First-principles data

PBE predicts that hR3-calcium disilicide has a volume of the conventional unit cell (hexagonal axes, 9 atoms) of 202.5 Å³.

PBEsol gives tetragonal CoCaO₂ (space group P4/mmm, no. 123) a volume of the conventional unit cell (4 atoms) of 44.59 Å³.

r2SCAN predicts that monoclinic Rb₃Cs₂AtO₆ (space group C2/m, no. 12) has a volume of the conventional unit cell (24 atoms) of 517.2 Å³.

r2SCAN gives ScVO4 (space group P2/c) a volume of the conventional unit cell (Z = 2) of 122.5 Å³.

PBEsol gives CaMg5ZnCu (space group Imm2) a volume of the conventional unit cell of 348.8 Å³ and a number of formula units Z of 2.

HSE06+D3 predicts that orthorhombic SiS2 (space group Ibam) has a volume of the conventional unit cell of 278.5 Å³ and a number of formula units Z of 4.

PBEsol gives Zr5In2Sn (space group I4/mmm) a volume of the conventional unit cell (16 atoms) of 342.7 Å³.

r2SCAN+U predicts that tetragonal VMgO₂ (space group I4₁/amd, no. 141) has a volume of the conventional unit cell of 155.5 Å³, a number of formula units Z of 4 and a volume per atom of 9.720 Å³.